Calculated properties

According to r2SCAN with spin–orbit coupling, Nb2PdS5 in C2/m (remark: The undoped crystal's own electrons and holes change the coefficient by 10 μV/K or more up to 10²¹ per cm³ at 300 K, up to 10²¹ at 600 K and up to 10²¹ at 900 K, and the second set's often at heavier doping and lower temperature too. Those values, of which some even have their sign reversed, hang on the overlap, and on giving electrons and holes the same relaxation time. r2SCAN can close a real gap. HSE06 gives these bands no gap) has an intrinsic thermopower along the most conductive direction at 300 K of -13 uV/K, an intrinsic thermopower along the most conductive direction at 600 K of -38 uV/K, an intrinsic thermopower along the most conductive direction at 900 K of -49 uV/K, a Seebeck coefficient S of the undoped material at 300 K along the axis of second-highest conductivity of 32 uV/K, a Seebeck coefficient S of the undoped material at 600 K along the axis of second-highest conductivity of 17 uV/K and a Seebeck coefficient S of the undoped material at 900 K along the axis of second-highest conductivity of 1 uV/K. At the DFT (r2SCAN) level, TbVO4 in I41/amd shows an ab-plane hole mass of 3.6 m0 and a hole effective mass along the c axis of 6.9 m0. At the r2SCAN+U level, 2H-AgFeO$_2$ shows an EFG tensor eigenvalue V$_{zz}$ for Ag of -18.0 ×10²¹ V/m², an electric field gradient asymmetry η at the silver nucleus of 0.00, an EFG tensor eigenvalue V$_{zz}$ for Fe of 3.44 ×10²¹ V/m², an electric field gradient asymmetry η at the iron nucleus of 0.02, an EFG tensor eigenvalue V$_{zz}$ for O of 4.12 ×10²¹ V/m² and an electric field gradient asymmetry η at the oxygen nucleus of 0.02. According to hybrid DFT (HSE06), Cd$_4$Mg$_2$SSe$_4$Te in Cm, No. 8 has a calculated electronic band gap of 2.01 eV. According to r2SCAN+rVV10, a-B$_{0.54}$Si$_{0.31}$Ti$_{0.15}$O$_x$ (remark: a learned potential made the glass) has a dens. of 2.28 g/cm^3. At the DFT (r2SCAN) level, the (100) face of O$_4$Pb$_3$ in Pbam, No. 55 (10.2 Å slab) shows a surface formation energy of 0.32 J/m^2. Experiment gives Ni0.75Pt0.25 (alloy) a saturation moment per atom of 0.44 μB. At the PBEsol+SOC level, Ni$_3$Pt in R$\bar{3}$m, No. 166 shows a total magnetic moment per atom of 0.53 μB per atom. According to r2SCAN+rVV10, Bi$_4$InSr in Cmcm, No. 63 has a reflectivity at 450 nm of 68 %, a reflectivity at 550 nm of 69 %, a reflectivity at 633 nm of 72 % and a reflectivity at 650 nm of 72 %. At the DFT (r2SCAN) level, NbW$_8$ in I4/mmm, No. 139 shows a total magnetic moment per atom of 0.00 μB per atom. According to r2SCAN+rVV10, BaIn2Te2Se2 in Cccm (at 600 K) has a median phonon mean free path for heat conduction of 12 nm, a median group velocity of heat-carrying phonons of 1.5 km/s and a thermal-conductivity-weighted median phonon lifetime of 8.1 ps. At the DFT (r2SCAN) level, Al$_5$Bi$_6$IrO$_{36}$W$_6$ in P321, No. 150 (remark: with spin-orbit coupling) shows a formation energy ΔE$_{cp}$ relative to the most competing phases of 55 meV atom⁻¹. At the DFT (r2SCAN) level, GeNTh in P2$_1$/m, No. 11 shows an unscreened free-electron (Drude) plasma energy of 3.52 eV, a minimum Drude plasma frequency over polarization directions of 1.89 eV, a lowest bulk plasmon energy of 1.27 eV, an interband threshold energy E$_{ib}$ of 0.44 eV, a transparency bandwidth above the plasmon resonance of 0.08 eV and a total solar absorptance of an opaque surface of 64 %.